DFT results

* Zr5As2Te4 (space group R-3m): r²SCAN+rVV10 unit-cell volume (hexagonal axes) 804.9 Å³, number of formula units Z 3, volume per atom 24.39 Å³
* GeHfMgO5 (space group Cmc21, no. 36): r2SCAN unit cell volume 382.2 Å³, number of atoms in the cell 32
* tetragonal diplatinum silicide: PBEsol conventional cell volume 91.78 Å³, number of atoms in the cell 6
* MgGa2Te4 (space group I-4): SevenNet-0 (machine-learned potential) cell volume V (Z = 2) 464.6 Å³, volume per atom 33.19 Å³
* C2N3Nb2W3 (space group Pm, no. 6): PET-OMat-S (machine-learned potential) cell volume 107.5 Å³, number of formula units Z 1, volume per atom 10.75 Å³
* AsLaS4 (space group I41/a, no. 88): r2SCAN unit cell volume 569.3 Å³, number of formula units Z 4, volume per atom 23.72 Å³
* Mo2Ni3P3W (space group Amm2, no. 38): BEEF-vdW volume of the conventional unit cell 223.4 Å³, number of formula units Z 2, volume per atom 12.41 Å³
* Be2CLaOs2 (space group P4/mmm, no. 123): r2SCAN unit cell volume 88.20 Å³, number of formula units Z 1
* AsB2N (space group Amm2, no. 38): GFN1-xTB (tight binding) (remark: doubtful: it relaxed to a cell whose proportions differ from the given one's by over 8%) unit cell volume 302.6 Å³, number of atoms in the cell 24
* GaSn2 (space group R-3m): r2SCAN unit cell volume (hexagonal axes, Z = 3) 218.6 Å³
* sodium tetrahydridoborate (space group P42/nmc, no. 137): r²SCAN+rVV10 unit cell volume 104.6 Å³, number of formula units Z 2, volume per atom 8.720 Å³
* Ca2LuO2N (space group I4/mmm): r2SCAN cell volume V (Z = 2) 163.3 Å³